{"formula": "Ba7 O24 Sr1 Ti8 (100) surface", "sg": "I4mm, #107", "case": "Ba7SrO8-terminated, with Ti8O16 beneath, from the bulk band edges", "xc": "DFT-HSE06", "surface electron affinity [eV]": 0.38}
{"formula": "Ba4 Ir3 O12 Sr1", "sg": "C2/m, #12", "xc": "DFT-r2SCAN", "shortest Ir–O bond length [Å]": 1.89, "shortest Sr–O bond length [Å]": 2.36, "shortest Ba–O bond length [Å]": 2.70}
{"formula": "Ba2 Ge1 Zn3", "sg": "Fmmm, #69", "xc": "DFT-r2SCAN", "reflectance at 450 nm [%]": 38, "reflectance at 550 nm [%]": 45, "reflectance at 633 nm [%]": 54, "reflectance at 650 nm [%]": 54}
{"formula": "Bi2 Ga1 O7 Ta1", "sg": "Imma, #74", "xc": "DFT-r2SCAN", "elastic tensor component C44 [GPa]": 64.9, "elastic tensor component C55 [GPa]": 65.4, "elastic tensor component C66 [GPa]": 83.4}
{"formula": "Ba1 Ca5 Te6", "sg": "C2/m, #12", "case": "calculated at 600 K", "xc": "r2SCAN+rVV10", "wavenumber below which modes carry 50% of the heat in a polycrystal with 100 nm grains [cm-1]": 47, "wavenumber below which modes carry 90% of the heat in a polycrystal with 100 nm grains [cm-1]": 94}
{"formula": "SrRhCuAs2", "sg": "I-4m2", "xc": "DFT-r2SCAN", "average volume per atom [Å³ per atom]": 19.5}
{"formula": "Sc2 Sn1", "sg": "Pnma, #62", "xc": "DFT-r2SCAN", "net magnetic moment μ [μB/atom]": 0.63}
{"formula": "C8H5NiS5", "sg": "P2_1, #4", "case": "external pressure of 1.5 GPa", "xc": "AK13", "largest single-site spin moment (m_max) [μB]": 0.437}
{"formula": "Sr3TeSe2", "sg": "P-3m1", "xc": "r2SCAN+SOC", "intrinsic carrier density at 900 K [cm⁻³]": 4.4e+14}
{"formula": "Gd1 O19 Ta7", "sg": "P-6c2, #188", "xc": "r2SCAN shifted to the HSE06 gap", "long-wavelength index of refraction": 2.16, "ion-clamped dielectric constant": 4.64, "real part of the complex refractive index at 589 nm": 2.21, "birefringence Δn at long wavelengths": 0.061, "birefringence (λ = 589 nm)": 0.072, "Abbe number (νd)": 29}
{"formula": "amorphous Hf2Si2O5N2", "case": "interstitial C", "xc": "DFT-HSE06", "remark": "this method missed its lab check in oxides; a learned potential made the glass; only 3 of 6 sites gave a value", "σ of the vertical level E − EV over sites, q = 0 → -1 [eV]": 0.20, "σ of the vertical level E − EV over sites, q = -3 → -2 [eV]": 0.70}
{"formula": "Rb3SeS4", "sg": "C2/m", "xc": "r2SCAN+rVV10", "ΔEf [eV atom⁻¹]": -0.82}
{"formula": "Rb2WO4", "sg": "C2/m", "xc": "DFT-r2SCAN", "rms vibrational amplitude of rubidium along a single axis at T = 0 K [Å]": 0.053, "rms vibrational amplitude of tungsten along a single axis at T = 0 K [Å]": 0.037, "rms vibrational amplitude of oxygen along a single axis at T = 0 K [Å]": 0.073}
{"formula": "Al1 Fe2 Re1", "sg": "F-43m, #216", "case": "at the lattice parameters of MnFe2Al", "xc": "SevenNet-0 (machine-learned potential)", "polycrystalline shear modulus in the Voigt-Reuss-Hill approximation [GPa]": 31.79, "Hill Young's modulus EH [GPa]": 91.13, "stiffness matrix element C11 [GPa]": 232.9, "stiffness matrix element C12 [GPa]": 226.0, "stiffness matrix element C44 [GPa]": 90.14, "Voigt-Reuss-Hill Poisson ratio ν_VRH": 0.433}
{"formula": "Al3 Co3 Pt2", "sg": "R-3m, #166", "xc": "DFT-r2SCAN", "mass density [g/cm3]": 10.11, "mean distance to the closest neighbouring atom [Å]": 2.483, "lattice parameter a [Å]": 4.229, "c-axis length [Å]": 20.61, "⟨dNN⟩ (Al site, 8-fold coordination) [Å]": 2.588}
{"formula": "Fe4 Ni5", "sg": "I4/mmm, #139", "xc": "DFT-r2SCAN", "interband part of Im ε(ω) at a photon energy of 0.5 eV": 30, "interband part of Im ε(ω) at a photon energy of 0.75 eV": 21, "interband part of Im ε(ω) at a photon energy of 1 eV": 21, "interband part of Im ε(ω) at a photon energy of 1.25 eV": 28, "interband part of Im ε(ω) at a photon energy of 1.5 eV": 25, "interband part of Im ε(ω) at a photon energy of 2 eV": 26}